DFT results

Task: estimate the DFT-r2SCAN result for Sc4CPS2 (space group P2/m).
Answer: unit cell volume 134.5 Å³, number of atoms in the cell 8 and volume per atom 16.81 Å³

Task: estimate the DFT-r2SCAN result for Mg3ZnSeTe3 (space group Cm).
Answer: volume of the unit cell (16 atoms) 489.0 Å³

Q: What does PBE+D3(BJ) give for beta-indium(II) selenide?
A: The unit cell volume is 235.1 Å³ and the number of atoms in the cell is 8.

Task: estimate the DFT-PBEsol result for orthorhombic ZnGeN2 (space group Pna21).
Answer: cell volume 181.2 Å³ and number of formula units Z 4

Task: estimate the PET-MAD-S 1.6+D3(BJ) (machine-learned potential) result for Bi2Sb2Se3TeS2 (space group Pm).
Answer: volume of the conventional unit cell 560.6 Å³ and number of atoms in the cell 20

Task: estimate the DFT-PBE result for TlHg5Cl11 (space group C2/m).
Answer: volume of the conventional unit cell 1109 Å³ and number of atoms in the cell 34

Q: What does DFT-r2SCAN give for BaSn3 (space group I4/mmm)?
A: The unit cell volume (Z = 8) is 1017 Å³.

Q: What does DFT (LDA) give for LiTaF6 (lithium hexafluorotantalate) (space group Fm-3m)?
A: The unit-cell volume (32 atoms) is 451.3 Å³.

Q: What does r2SCAN+U give for PbVF6 (space group Fm-3m)?
A: The volume of the conventional unit cell (Z = 4) is 633.3 Å³ and the volume per atom is 19.79 Å³.

Task: estimate the DFT-r2SCAN result for Rb2C2O4(CO3) (space group P21).
Answer: conventional cell volume 409.0 Å³ and number of atoms in the cell 24

Task: estimate the DFT-r2SCAN result for CsLi2Pt6In9 (space group P4/nmm).
Answer: volume of the unit cell 814.3 Å³, number of formula units Z 2 and volume per atom 22.62 Å³

Task: estimate the DFT-r2SCAN result for La4GaIr3O12 (space group P-1).
Answer: cell volume (20 atoms) 250.8 Å³ and volume per atom 12.54 Å³

Task: estimate the SevenNet-l3i5 (machine-learned potential) result for TiCr2NbO8 (space group C222).
Answer: unit cell volume (24 atoms) 287.4 Å³ and volume per atom 11.98 Å³

Task: estimate the SOGGA11 result for BaCuGe3 (space group Fmm2).
Answer: unit-cell volume (20 atoms) 441.3 Å³

Task: estimate the HSE12+SOC result for BaSr2ZrAl2O9 (space group P-3m1).
Answer: cell volume V 182.5 Å³, number of formula units Z 1 and volume per atom 12.17 Å³

Q: What does SOGGA give for Ra2LaPO6 (space group Fm-3m)?
A: The cell volume (40 atoms) is 559.6 Å³.